First-principles data

PbGe₃Se₆ (space group Pm, monoclinic) was studied in PET-OMat-S (machine-learned potential) (remark: doubtful: it includes the strain energy of another functional's geometry), where its excess enthalpy over a mechanical mixture of R3̄m Ge₂Se₃ and R3̄m Pb₂Se₃ equals 40.51 meV/atom.